DFT results

Crystal, Symmetry, Functional, Result
FeB-type titanium monosilicide, -, r2SCAN, volume of the conventional unit cell 117.9 Å³; number of formula units Z 4
Ca₃B₂N₄, No. 166, r2SCAN, volume of the conventional unit cell (hexagonal axes) 1174 Å³; number of atoms in the cell 81
Y3GaC, Pm-3m, r2SCAN, volume of the conventional unit cell 114.4 Å³; number of formula units Z 1; volume per atom 22.88 Å³
HfSnO₄, No. 65, CHGNet 0.3.0+D3(BJ) (machine-learned potential), volume of the conventional unit cell 149.6 Å³; number of atoms in the cell 12; volume per atom 12.47 Å³
TiVO₃, No. 161, PET-OMat-S+D3(BJ) (machine-learned potential), volume of the conventional unit cell (hexagonal axes) 319.7 Å³; number of atoms in the cell 30
PtCu2, Fm-3m, LAK, volume of the conventional unit cell (Z = 4) 200.9 Å³; volume per atom 16.74 Å³
alpha-germanium telluride, -, vdW-DF2, volume of the conventional unit cell (hexagonal axes) 202.7 Å³; number of formula units Z 3
Li₂NpSbTe₄, No. 10, r2SCAN+rVV10, volume of the conventional unit cell 232.2 Å³; number of formula units Z 1
ZrTi₂MoGe₂, No. 99, optPBE-vdW, volume of the conventional unit cell (Z = 1) 101.6 Å³
Ti₃O, No. 182, r2SCAN, volume of the conventional unit cell 108.3 Å³; number of formula units Z 2; volume per atom 13.54 Å³
Sn₃CGe₂, No. 119, PBE, volume of the conventional unit cell 297.9 Å³; number of atoms in the cell 12
Eu₂MgH₆, No. 164, HSE06, volume of the conventional unit cell (9 atoms) 104.8 Å³
cobalt trifluoride (CoF₃), No. 167, MACE-MPA-0 (machine-learned potential), volume of the conventional unit cell (hexagonal axes) 321.1 Å³; number of formula units Z 6; volume per atom 13.38 Å³
Zr₂VFe₅B₂, No. 127, r2SCAN, volume of the conventional unit cell (20 atoms) 236.6 Å³; volume per atom 11.83 Å³
Pb₃ZnS₄, No. 166, PET-MAD-S 1.6 (machine-learned potential), volume of the conventional unit cell (hexagonal axes) 570.6 Å³; number of atoms in the cell 24; volume per atom 23.77 Å³
tin sesquiselenide (Sn₂Se₃), No. 166, optB88-vdW, volume of the conventional unit cell (hexagonal axes) 400.0 Å³; number of formula units Z 3
Tl3ClBr2, P-6m2, LDA, volume of the conventional unit cell 194.1 Å³; number of atoms in the cell 6; volume per atom 32.36 Å³
In₃V₃N₈, No. 6, PBE, volume of the conventional unit cell (Z = 1) 209.6 Å³; volume per atom 14.97 Å³
Ti₃Si₂, No. 182, r2SCAN, volume of the conventional unit cell 1218 Å³; number of atoms in the cell 80
Ba₂SeH₂, No. 164, HSE06, volume of the conventional unit cell (5 atoms) 136.2 Å³; volume per atom 27.23 Å³
LaLuNb₂O₈, No. 5, MACE-MPA-0+D3(BJ) (machine-learned potential), volume of the conventional unit cell 309.8 Å³; number of atoms in the cell 24; volume per atom 12.91 Å³
tungsten pentoxide (W₂O₅), No. 164, r2SCAN+U, volume of the conventional unit cell (Z = 3) 433.9 Å³
PbGeSi6, Amm2, PET-OMat-S (machine-learned potential), volume of the conventional unit cell (Z = 2) 367.7 Å³
CaPtAu₂Ga₄, No. 166, r2SCAN, volume of the conventional unit cell (hexagonal axes) 472.8 Å³; number of atoms in the cell 24